formula & symmetry & case & method & remark & result \\
\hline
KNa3Ag2Sb2 & Pm, no. 6 & - & r²SCAN+rVV10 & - & nearest-neighbour Ag–Sb distance 2.70 Å; nearest-neighbour Na–Sb distance 3.16 Å; nearest-neighbour spacing d(Na–Na) 3.32 Å; nearest-neighbour K–Na distance 3.41 Å \\
Fm-3m Au(111) on I41/a SrZnF4(101) & - & - & r²SCAN+rVV10 & this method failed a lab check: work of separation & work of separation W_sep 0.573 J m⁻² \\
NbPt8Al2 & C2/m, no. 12 & - & r2SCAN & - & real part ε1 of the complex permittivity for 633 nm light 8.8; absorptive part ε2 of the complex permittivity for 633 nm light 33 \\
KTl2NpF8 & I-4m2 & - & r²SCAN+U & - & magnitude of the Np spin magnetic moment with spin-orbit coupling 1.73 μ_B; net spin moment μS from a spin-orbit calculation 1.89 μB per formula unit \\
Sr2Ir4SnSb3 & C222, no. 21 & P on the Sb site (P_Sb) (5-fold site), on 1 of 9 sublattice sites & SevenNet-l3i5 (machine-learned potential) & - & ΔE_sub -0.53 eV \\
Li3US4 & P2/c, no. 13 & - & HSE06 & - & computed direct band gap 2.38 eV \\
Ba2Zr3O8 & C2/m, no. 12 & neutral vacancy on the O sublattice (V_O) (site 1 of 3), 26-site supercell & MS-B86bl & - & computed largest spacing between adjacent energy levels near the Fermi level 2.849 eV; computed gap between the highest occupied and lowest unoccupied levels 0.969 eV \\
C7H6FN3O4S2 & P1, no. 1 & +1.2% (001) biaxial strain & HSE06+BSE & - & binding energy of the lowest zero-momentum exciton 1.715 eV; excitation energy of the lowest-lying bright excitonic state 3.217 eV; refractive index at 589 nm including excitonic effects 1.859 \\